First-principles data

| compound | symmetry | case | method | phonon frequency below which 50% of the heat is carried for a grain size of 100 nm [1/cm] | phonon frequency below which 90% of the heat is carried for a grain size of 100 nm [1/cm] |
|---|---|---|---|---|---|
| LiVO2(TeO3) | P212121 | at 300 K | r²SCAN | 46 | 283 |
| trigonal Ni₃P₂Se₈ | #164 | absolute temperature 600 K | r2SCAN+rVV10 | 30 | 116 |
| hexagonal FeCa₃N₃ | #176 | absolute temperature 600 K | r²SCAN | 93 | 209 |
| orthorhombic VSbSe₃ | #62 | absolute temperature 600 K | r2SCAN+rVV10 | 47 | 112 |
| hexagonal Mo₃WTe₂S₆ | #187 | absolute temperature 600 K | r2SCAN+rVV10 | 108 | 159 |
| E-type Ho₂Si₂O₇ | #62 | absolute temperature 600 K | r²SCAN | 62 | 178 |
| inverse spinel magnesium gallate | #91 | absolute temperature 600 K | r²SCAN | 94 | 204 |
| monoclinic calcium copper selenite | #15 | absolute temperature 600 K | r²SCAN | 67 | 240 |
| monoclinic RuAsTe | #14 | absolute temperature 300 K | r²SCAN | 98 | 179 |
| trigonal Y₂CF₂ | #164 | absolute temperature 300 K | r²SCAN | 123 | 252 |
| BaSr2MgSi2O8 | P-3m1 | at 300 K | r²SCAN | 129 | 351 |
| rhombohedral Cu₃K₃As₂ | #166 | absolute temperature 300 K | r²SCAN | 34 | 136 |
| rhombohedral SnMg₄Si | #166 | absolute temperature 600 K | r²SCAN | 76 | 216 |
| Sr3TeS2 | P-3m1 | at 300 K | r2SCAN+rVV10 | 71 | 128 |
| Sn2SeS | P21/m | at 300 K | r2SCAN+rVV10 | 49 | 155 |
| orthorhombic Ba₃Sb₂O | #55 | absolute temperature 300 K | r2SCAN+rVV10 | 39 | 90 |